r2SCAN+U+rVV10 gives K2PbMnBr6 (space group R-3) an electron effective mass in the ab plane of 1.1 m0 and an electron effective mass along c of 1.1 m0.
r2SCAN+rVV10 predicts that Ba3AgNbS6 (space group R-3c) has an electron effective mass in the ab plane of 1.4 m0 and an electron effective mass along c of 0.47 m0.
r2SCAN meta-GGA gives NaLiScF5 (space group C2/c) an electron mass 2° off the c-axis of 2.2 m0 and a m_e* at 2° from the (100) plane normal of 23 m0.
r2SCAN meta-GGA gives Ba2ZrF8 (space group Pnma) an effective mass of electrons along the crystallographic b axis of 6.4 m0.
r2SCAN meta-GGA gives Mg3IO6 (space group R-3) an electron effective mass in the ab plane of 1.7 m0 and an electron effective mass along c of 1.3 m0.
r2SCAN+rVV10 gives C19H10BrCl3O (space group P-1) an electron effective mass m_e* at 5° to [1−1−1] of 2.1 m0, a m_e* at 27° from the (100) plane normal of 4.8 m0 and an electron effective mass m_e* at 18° to [01−1] of 40 m0.
r2SCAN meta-GGA predicts that NASICON-type BaZr4(PO4)6 has an electron effective mass in the ab plane of 14 m0 and an electron effective mass along c of 6.0 m0.
r2SCAN+U gives Cr2VMoO6 (space group R3) an electron effective mass in the ab plane of 12 m0 and an electron effective mass along c of 5.5 m0.
r2SCAN meta-GGA gives Li4Np3S8 (space group R-3m) an electron effective mass in the ab plane of 4.2 m0 and an electron effective mass along c of 26 m0.
r2SCAN meta-GGA gives In2HfF11 (space group Ibam) an effective mass of electrons along the crystallographic b axis of 13 m0.
r2SCAN meta-GGA gives NaLiV2O6 (space group C2/c) an electron effective mass along c of 2.0 m0, an effective mass of electrons along the crystallographic b axis of 7.2 m0 and an effective electron mass along a* of 10 m0.
r2SCAN+rVV10 gives RbTlZnBr4 (space group P21/m) an electron effective mass m_e* at 5° to [10−1] of 0.45 m0, an effective mass of electrons along the crystallographic b axis of 0.75 m0 and an electron effective mass m_e* at 12° to [101] of 1.8 m0.
r2SCAN meta-GGA gives Na3Ca2AuO6 (space group C2/m) an electron effective mass m_e* at 6° to [101] of 0.93 m0, an effective mass of electrons along the crystallographic b axis of 2.2 m0 and an electron effective mass m_e* at 7° to [10−1] of 11 m0.
r2SCAN+rVV10 predicts that SrHBr3 (space group Pna21) has an effective mass of electrons along the crystallographic b axis of 0.34 m0, an electron effective mass along c of 0.38 m0 and an electron effective mass along the a axis of 0.41 m0.
r2SCAN+U gives CaMn2(PO4)2 (space group C2/c) an effective mass of electrons along the crystallographic b axis of 0.53 m0, an electron mass 7° off the c-axis of 0.62 m0 and a m_e* at 7° from the (100) plane normal of 0.68 m0.
r2SCAN meta-GGA gives Rb2KIrF6 (space group C2/m) an effective mass of electrons along the crystallographic b axis of 3.2 m0, an electron mass 4° off the c-axis of 3.2 m0 and a m_e* at 4° from the (100) plane normal of 4.7 m0.
r2SCAN meta-GGA predicts that Cu3TaS4 (space group Pmn21) has an effective mass of electrons along the crystallographic b axis of 1.5 m0, an electron effective mass along c of 1.5 m0 and an electron effective mass along the a axis of 4.2 m0.
r2SCAN+rVV10 predicts that CsZnPuTe3 (space group Cmcm) has an electron effective mass along c of 1.9 m0 and an electron effective mass along the a axis of 6.7 m0.
r2SCAN+rVV10 gives Rb2RuBr4Cl2 (space group C2/m) an effective mass of electrons along the crystallographic b axis of 11 m0, an electron effective mass m_e* at 14° to [10−1] of 13 m0 and an electron effective mass m_e* at 23° to [101] of 32 m0.
r2SCAN meta-GGA gives BaSnPoO6 (space group P312) an electron effective mass in the ab plane of 0.57 m0 and an electron effective mass along c of 0.80 m0.
r2SCAN meta-GGA gives SrSnB2S6 (space group R-3) an electron effective mass in the ab plane of 0.67 m0 and an electron effective mass along c of 3.1 m0.
r2SCAN meta-GGA gives K2Pt(CN)4Br2 (space group P21/c) an effective mass of electrons along the crystallographic b axis of 0.86 m0, an electron mass 3° off the c-axis of 3.4 m0 and a m_e* at 3° from the (100) plane normal of 8.2 m0.
r2SCAN+rVV10 gives Ca7SeCl12 (space group R-3) an electron effective mass in the ab plane of 0.95 m0 and an electron effective mass along c of 1.1 m0.
r2SCAN+rVV10 predicts that BaLaCuS3 (space group Cmcm) has an electron effective mass along the a axis of 0.42 m0, an effective mass of electrons along the crystallographic b axis of 0.82 m0 and an electron effective mass along c of 1.0 m0.